Calculated properties

HSE06 run on Ba1 Sr1 Te4 Ti1 (space group P2₁/m, #11) finished: ω_max(Γ) of the simulation cell = 321.9 cm-1
LC-ωPBE run on Mg1 O2 V1 (space group C2/m, #12), +1% uniaxial strain along [100] finished: ω_max(Γ) of the simulation cell = 581.6 cm-1, largest local magnetic moment (spin contribution) = 2.388 μB, energy relative to the unstrained structure = 0.796 meV/atom, tension-positive uniaxial stress = 2.638 GPa
MACE-MPA-0 (machine-learned potential) run on Fe4Ga2SnGe (space group I4/mmm) (remark: doubtful: it relaxed to a cell whose proportions differ from the given one's by over 8%) finished: ω_max(Γ) of the simulation cell = 254.0 cm-1, energy relative to the composition-weighted average of Fe₄Ga₃Ge and Fe₄Sn₃Ge in their P4/mmm forms = 8.965 meV/atom
r²SCAN+D3(BJ) run on Bi2 S2 Te1 (space group C2/m, #12) finished: ω_max(Γ) of the simulation cell = 243.9 cm-1
r2SCAN run on Fe1 O4 Ta1 (space group I4̄m2, #119), -2.4% biaxial strain in the (001) plane finished: ω_max(Γ) of the simulation cell = 995.7 cm-1, energy relative to the unstrained structure = 14.22 meV/atom, mean in-plane stress (negative in compression) = -7.624 GPa